Calculated properties

Calculations on Ge1 Rh1 Zn2 (space group P6_3/mmc, No. 194) with DFT-r2SCAN yield an interband ε2 (3 eV) of 11 and an interband ε2 (5 eV) of 12. With DFT-r2SCAN, we obtain for Sc6NiGe2 (space group P-62m) a wavelength (dip in reflectance) of 610 nm and a reflectance (dip in reflectance) of 38 %. With DFT-r2SCAN, we obtain for B2 Ca3 N4 (space group Pm-3m, No. 221) (non-spin-polarized) a formation energy of -1.33 eV per atom. When B2 Ca3 N4 (phase not stated) is measured, the formation enthalpy is -1062.1 kJ/mol (298 K, oxide melt solution calorimetry). With DFT-r2SCAN, we obtain for Al3 As2 P1 (space group I-4m2, No. 119) ((001) in-plane biaxial strain of -2%) a calculated smallest direct gap of 2.202 eV.